compound  space group  functional  result
Bi1 Cu1 Pd1 Te3  P2_12_12_1, no. 19  r2SCAN shifted to the HSE06 gap + spin-orbit coupling  computed excess of the optical onset over the energy gap 0.23 eV; threshold energy for direct absorption of 10 per micrometer 0.84 eV; α_dir(589 nm) 74 per μm; η_max of an ideal 0.5 μm thick solar cell (direct transitions only) 10.6 %
Bi2CoGaO6  Cm  r2SCAN+U shifted to the HSE06 gap  computed excess of the optical onset over the energy gap 0.26 eV; threshold energy for direct absorption of 10 per micrometer 3.35 eV; α_dir(589 nm) 0.00 per μm; η_max of an ideal 0.5 μm thick solar cell (direct transitions only) 5.0 %
Ag2 Na2 Np1 Se4  C2/m, no. 12  r2SCAN shifted to the HSE06 gap  computed excess of the optical onset over the energy gap 0.34 eV; threshold energy for direct absorption of 10 per micrometer 2.31 eV; α_dir(589 nm) 4.1 per μm; η_max of an ideal 0.5 μm thick solar cell (direct transitions only) 22.8 %
Br2 Pb1 Y2  R-3m, no. 166  r2SCAN+rVV10 shifted to the HSE06 gap  computed excess of the optical onset over the energy gap 0.67 eV; threshold energy for direct absorption of 10 per micrometer 1.00 eV; η_max of an ideal 0.5 μm thick solar cell (direct transitions only) 3.5 %
Mn1 O8 Pu1 Sc2  Cmmm, no. 65  r2SCAN shifted to the HSE06 gap  computed excess of the optical onset over the energy gap 0.47 eV; threshold energy for direct absorption of 10 per micrometer 2.49 eV; α_dir(589 nm) 0.23 per μm; η_max of an ideal 0.5 μm thick solar cell (direct transitions only) 14.5 %
K2MnRh2S6  C2/m  r2SCAN shifted to the HSE06 gap  computed excess of the optical onset over the energy gap 0.09 eV; threshold energy for direct absorption of 10 per micrometer 1.74 eV; α_dir(589 nm) 15 per μm; η_max of an ideal 0.5 μm thick solar cell (direct transitions only) 27.9 %
H1 Li1 O8 P2 V1  P2_1, no. 4  r2SCAN+U shifted to the HSE06 gap  computed excess of the optical onset over the energy gap 0.24 eV; threshold energy for direct absorption of 10 per micrometer 3.94 eV; α_dir(589 nm) 0.00 per μm; η_max of an ideal 0.5 μm thick solar cell (direct transitions only) 4.7 %
Br9 Cr2 Cs3 Rb1  P-3m1, no. 164  r2SCAN+U+rVV10 shifted to the HSE06 gap  computed excess of the optical onset over the energy gap 0.02 eV; threshold energy for direct absorption of 10 per micrometer 0.60 eV; α_dir(589 nm) 4.0 per μm; η_max of an ideal 0.5 μm thick solar cell (direct transitions only) 11.5 %
As1 In1 Li2 S4  Imma, no. 74  r2SCAN shifted to the HSE06 gap  computed excess of the optical onset over the energy gap 0.80 eV; threshold energy for direct absorption of 10 per micrometer 2.87 eV; α_dir(589 nm) 0.00 per μm; η_max of an ideal 0.5 μm thick solar cell (direct transitions only) 6.2 %
CsKCa2Bi2  P4mm  r2SCAN+rVV10 shifted to the HSE06 gap  computed excess of the optical onset over the energy gap 0.23 eV; threshold energy for direct absorption of 10 per micrometer 2.30 eV; α_dir(589 nm) 4.9 per μm; η_max of an ideal 0.5 μm thick solar cell (direct transitions only) 24.4 %
Ba2 Co1 O6 Ta1  Immm, no. 71  r2SCAN+U shifted to the HSE06 gap  computed excess of the optical onset over the energy gap 0.05 eV; threshold energy for direct absorption of 10 per micrometer 2.76 eV; α_dir(589 nm) 0.00 per μm; η_max of an ideal 0.5 μm thick solar cell (direct transitions only) 12.6 %
Ca3 Mn7 O24 Sr5 Ti1  Cm, no. 8  r2SCAN+U shifted to the HSE06 gap  computed excess of the optical onset over the energy gap 0.34 eV; threshold energy for direct absorption of 10 per micrometer 2.54 eV; α_dir(589 nm) 0.0064 per μm; η_max of an ideal 0.5 μm thick solar cell (direct transitions only) 13.7 %